{"formula": "Al₇N₂P₅", "sg": "#119", "case": "at the lattice parameters of Ga₇N₂P₅", "xc": "PBEsol", "remark": "doubtful", "hole conductivity effective mass (directional harmonic mean) [mₑ]": 0.362}
{"formula": "ordered Ga₀.₃₇₅Al₀.₆₂₅Sb", "sg": "#160", "xc": "PBEsol", "hole conductivity effective mass (directional harmonic mean) [mₑ]": 0.100, "modulus of rigidity (Hill average) [GPa]": 29.81, "Hill Young's modulus EH [GPa]": 75.30, "stiffness matrix element C11 [GPa]": 97.87, "stiffness matrix element C12 [GPa]": 33.18}
{"formula": "Mg8SeSTe6", "sg": "Pm", "xc": "PBEsol", "hole conductivity effective mass (directional harmonic mean) [mₑ]": 0.518, "modulus of rigidity (Hill average) [GPa]": 12.10, "Hill Young's modulus EH [GPa]": 32.95, "highest zone-center phonon frequency of the computed cell [cm^-1]": 315.0, "enthalpy of mixing ΔH_mix from the Pmn21 end members Mg₄STe₃ and Mg₄SeTe₃ [meV/atom]": 0.678, "Hill-averaged Poisson ratio": 0.361}
{"formula": "NaSnBr₃", "sg": "#36", "xc": "r2SCAN+rVV10", "remark": "doubtful", "hole conductivity effective mass (directional harmonic mean) [mₑ]": 1.258}
{"formula": "cubic perovskite AgNiF₃", "xc": "PBEsol", "remark": "doubtful", "hole conductivity effective mass (directional harmonic mean) [mₑ]": 7.579}
{"formula": "RbSnInBr₄Cl₂", "sg": "#5", "xc": "r²SCAN", "hole conductivity effective mass (directional harmonic mean) [mₑ]": 4.276, "highest zone-center phonon frequency of the computed cell [cm^-1]": 232.9}
{"formula": "Li5PSe", "sg": "P4/mmm", "xc": "HSE06", "remark": "doubtful", "hole conductivity effective mass (directional harmonic mean) [mₑ]": 0.443}
{"formula": "TiSi₃C₄", "sg": "#115", "xc": "GFN1-xTB (tight binding)", "hole conductivity effective mass (directional harmonic mean) [mₑ]": 1.222, "modulus of rigidity (Hill average) [GPa]": 85.66, "Hill Young's modulus EH [GPa]": 222.6, "stiffness matrix element C11 [GPa]": 362.8, "stiffness matrix element C12 [GPa]": 75.36}
{"formula": "CaMgBiI", "sg": "#166", "xc": "rVV10", "hole conductivity effective mass (directional harmonic mean) [mₑ]": 0.288, "modulus of rigidity (Hill average) [GPa]": 12.94, "Hill Young's modulus EH [GPa]": 32.85, "stiffness matrix element C11 [GPa]": 50.21, "stiffness matrix element C12 [GPa]": 19.23}
{"formula": "CaSc2O4", "sg": "Fd-3m", "xc": "MS1", "hole conductivity effective mass (directional harmonic mean) [mₑ]": 1.643}
{"formula": "BiTaO4", "sg": "P2/c", "case": "on the lattice of InTaO4", "xc": "PBEsol", "hole conductivity effective mass (directional harmonic mean) [mₑ]": 1.009, "modulus of rigidity (Hill average) [GPa]": 32.72, "Hill Young's modulus EH [GPa]": 88.18, "Hill-averaged Poisson ratio": 0.347, "aggregate compressional wave velocity VP [km/s]": 3.673}
{"formula": "AgZnVS₄", "sg": "#82", "xc": "BLYP", "remark": "doubtful: the gap is so narrow that the bands may be inverted", "hole conductivity effective mass (directional harmonic mean) [mₑ]": 0.936}